First-principles data

- cobalt antimony sulfide (CoSbS) (P2$_{1}$3, No. 198): PET-OMat-S+D3(BJ) (machine-learned potential) volume of the unit cell 191.7 Å³, number of formula units Z 4, volume per atom 15.97 Å³
- MnAg$_{2}$F$_{8}$ (C2/m, No. 12): r2SCAN+U unit cell volume (Z = 2) 289.1 Å³
- PtCoSi$_{2}$ (P2$_{1}$, No. 4): PET-OMAD-S (machine-learned potential) conventional cell volume (Z = 2) 99.14 Å³
- LuRbSe$_{2}$ (R$\bar{3}$m, No. 166): GGA-PBE volume of the unit cell (hexagonal axes, 12 atoms) 360.2 Å³, volume per atom 30.02 Å³
- InPdLaSr (F$\bar{4}$3m, No. 216): r2SCAN+SOC unit cell volume (16 atoms) 455.5 Å³, volume per atom 28.47 Å³
- PbGeO$_{4}$ (Cmmm, No. 65): SevenNet-0 (machine-learned potential) unit-cell volume 145.1 Å³, number of formula units Z 2, volume per atom 12.09 Å³
- Zn7Ni (Fm-3m): LDA unit cell volume 387.0 Å³, number of formula units Z 4
- InP (P63/mmc): GGA-PBE volume of the unit cell (Z = 2) 86.42 Å³, volume per atom 21.60 Å³
- Li4Co2(PO4)F5 (Cmc21): r2SCAN+U cell volume V (Z = 4) 663.7 Å³, volume per atom 10.37 Å³
- Rb$_{3}$C$_{6}$H$_{2}$ (R$\bar{3}$m, No. 166): r2SCAN+rVV10 unit cell volume (hexagonal axes, 33 atoms) 586.7 Å³
- InGeSb (P$\bar{3}$m1, No. 164): r2SCAN+rVV10 cell volume (Z = 2) 184.6 Å³
- AcTeSe (P4/nmm, No. 129): r2SCAN+rVV10 unit cell volume 185.1 Å³, number of formula units Z 2, volume per atom 30.85 Å³
- Ca$_{2}$H$_{13}$B$_{3}$ (Pm, No. 6): r²SCAN cell volume 167.0 Å³, number of formula units Z 1, volume per atom 9.280 Å³
- ErFeZn2 (P-1): r²SCAN volume of the conventional unit cell (80 atoms) 1395 Å³
- gold diantimonide (AuSb$_{2}$) (Pa$\bar{3}$, No. 205): GGA-PBE unit cell volume 311.7 Å³, number of atoms in the cell 12, volume per atom 25.98 Å³
- CdNa$_{2}$SbH (P4/mmm, No. 123): PET-MAD-S 1.6 (machine-learned potential) unit cell volume 97.10 Å³, number of atoms in the cell 5
- TiZrSr$_{2}$O$_{6}$ (P4/mcc, No. 124): PET-OMAD-S (machine-learned potential) volume of the unit cell 254.6 Å³, number of atoms in the cell 20, volume per atom 12.73 Å³
- GaIn$_{3}$NPAs$_{2}$ (Cm, No. 8): GGA-PBEsol volume of the unit cell 357.9 Å³, number of formula units Z 2
- TaMn7Ni8As8 (Pmm2): r²SCAN conventional cell volume (24 atoms) 358.8 Å³
- SiSn (P-6m2): GGA-PBE unit cell volume 111.3 Å³, number of formula units Z 2, volume per atom 27.83 Å³
- LaCsSTe (R3m, No. 160): PET-OMat-S (machine-learned potential) volume of the unit cell (hexagonal axes) 458.3 Å³, number of atoms in the cell 12
- G-phase Al$_{12}$Mn: r²SCAN unit cell volume 406.2 Å³, number of atoms in the cell 26
- Zn$_{2}$Mg$_{3}$Au (Amm2, No. 38): SevenNet-0 (machine-learned potential) conventional cell volume 215.2 Å³, number of atoms in the cell 12
- Cu$_{4}$Mg$_{3}$Sc (Im$\bar{3}$m, No. 229): r²SCAN volume of the conventional unit cell (16 atoms) 253.0 Å³